Calculated properties

r²SCANh gives tetragonal Mo1 O6 V2 (space group P4<sub>2</sub>/mnm) a cell volume (Z = 2) of 187.4 Å³.
DFT-PBEsol gives B1 hafnium nitride a volume of the unit cell (Z = 4) of 90.35 Å³.
SevenNet-0 (machine-learned potential) gives cubic Ru2 Ta1 (space group Fd-3m) a unit cell volume (24 atoms) of 373.3 Å³.
DFT-r2SCAN predicts that TaRh2Al (space group P4/mmm) has a conventional cell volume (Z = 1) of 57.61 Å³ and a volume per atom of 14.40 Å³.
DFT-PBEsol predicts that cubic Co1 In1 Mn2 (space group F-43m) (remark: doubtful) has a cell volume (Z = 4) of 211.5 Å³.
DFT-PBEsol gives tetragonal Hf1 Mn2 Nb1 (space group P4/mmm) a cell volume (Z = 1) of 57.96 Å³.
DFT-r2SCAN predicts that orthorhombic Ba1 O5 Sn2 (space group Pbam) has a cell volume V (32 atoms) of 479.0 Å³.
revPBE predicts that orthorhombic Ba2 Bi1 Fe1 S5 (space group Pnma) has a cell volume of 1029 Å³ and a number of formula units Z of 4.
DFT-r2SCAN predicts that monoclinic Ca2 Ce1 N4 Ta1 (space group P2/m) has a cell volume of 110.1 Å³ and a number of formula units Z of 1.
DFT-PBE predicts that monoclinic Co1 Ge1 Ni1 Si1 (space group P2<sub>1</sub>/m) has a unit cell volume (8 atoms) of 102.7 Å³.
PBE+D3(BJ) predicts that farringtonite Mg<sub>3</sub>P<sub>2</sub>O<sub>8</sub> (space group P2<sub>1</sub>/c) has a unit cell volume (26 atoms) of 320.4 Å³.
DFT-PBE gives tetragonal Co4 Ni1 Sn10 (space group I4/mmm) a cell volume (30 atoms) of 621.3 Å³.
PET-OMat-S+D3(BJ) (machine-learned potential) predicts that trigonal Al5 N6 Y1 (space group P-3m1) has a conventional cell volume (Z = 1) of 110.0 Å³.
BEEF-vdW predicts that hexagonal Br2 H1 Lu1 (space group P6<sub>3</sub>/mmc) has a volume of the conventional unit cell (Z = 2) of 183.3 Å³ and a volume per atom of 22.92 Å³.
DFT-r2SCAN gives tetragonal Fe1 Ru1 Sn1 Zr1 (space group P4/nmm) a volume of the conventional unit cell (8 atoms) of 126.5 Å³.
DFT-PBEsol predicts that C15 LaNi2 (space group Fd-3m) has a unit cell volume (24 atoms) of 378.2 Å³.